## Ni5 Pt7 (Pmm2)
PBEsol+DMFT results
maximum long-time d-shell magnetic moment in the paramagnetic phase: 0.522 μ_B
max. instantaneous d moment: 1.061 μ_B
quasi-particle mass in units of the bare band mass: 1.792

## CsCl-type YTl (Pm-3m)
PBEsol + spin-orbit coupling results
electron–phonon mass-enhancement parameter λ: 0.31
share of the total EPC constant due to the three lowest-frequency phonon branches: 68 %
superconducting critical temperature T_c: 0.00 K
superconducting critical temperature T_c (anisotropic calculation): 0.25 K
electronic heat capacity coefficient renormalised by electron-phonon coupling: 5.1 mJ/(K² mol of formula units)
DOS at E_F summed over both spin channels: 0.82 per eV per atom

## PdPt5Bi (P4/mmm)
r2SCAN meta-GGA results
average atomic basin volume of palladium from Bader analysis: 13.6 Å³
average atomic basin volume of platinum from Bader analysis: 17.9 Å³
average atomic basin volume of bismuth from Bader analysis: 20.4 Å³

## 1L gallium telluride/molybdenum (111) interface
r2SCAN+rVV10 with HSE06 band edges results
remark: the sheet didn't stay whole; this method failed a lab check: a barrier's change between two contacts, against spectra
E_c − E_F at the interface: 1.221 eV
E_F − E_v at the interface: 0.902 eV

## C1 N1 Ta1 Ti3 (Imm2)
PET-OMAD-S (machine-learned potential) results
volume: 12.9 Å3/atom

## LiSm2IrO6 (P21/c)
r2SCAN meta-GGA results
enthalpy of formation: -2.57 eV per atom

## Sc2 Si1 Zn16 (R3m)
r2SCAN meta-GGA results
first-neighbor distance r(Zn–Zn): 2.47 angstrom
Zn–Si nearest-neighbor distance: 2.49 angstrom
Sc–Si nearest-neighbor distance: 2.84 angstrom
Sc–Zn nearest-neighbor distance: 3.02 angstrom

## Ca2(C2O4)Cl2·2H2O (C2/m), N_{O} center, site 8j at 0.11 0.32 0.99, in equilibrium with the phases into which the crystal would decompose
r2SCAN with HSE06 band edges results
E_form (E_F at midgap): 3.06 eV

## rocksalt scandium bismuthide (Fm-3m), electron carriers
r2SCAN + spin-orbit coupling results
remark: The undoped crystal's own electrons and holes change the coefficient by 10 μV/K or more up to 10²¹ per cm³ at 300 K, up to 10²¹ at 600 K and up to 10²¹ at 900 K, and the second set's often at heavier doping and lower temperature too. Those values hang on the overlap, and on giving electrons and holes the same relaxation time. r2SCAN can close a real gap. HSE06 gives these bands no gap
(S²σ/τ)_max at T = 300 K: 0.83 ×10¹⁰ W/(m K² s)
(S²σ/τ)_max at T = 600 K: 3.2 ×10¹⁰ W/(m K² s)
(S²σ/τ)_max at T = 900 K: 6.6 ×10¹⁰ W/(m K² s)

## cubic Ti3AlC (110)/rhombohedral alumina (0001) Schottky contact
r2SCAN+rVV10 with HSE06 band edges results
remark: this method failed a lab check: a barrier's change between two metals on one substrate
E_c − E_F at the interface: 3.00 eV
E_F − E_v at the interface: 5.20 eV

## PdGaSn3 (C2/m)
r2SCAN meta-GGA results
avg. Bader charge (Pd): -0.86 e
avg. Bader charge (Ga): 0.25 e
avg. Bader charge (Sn): 0.20 e

## Na2N2O3·H2O (Pbcm)
r2SCAN meta-GGA results
electron effective mass m*: 8.00 m_0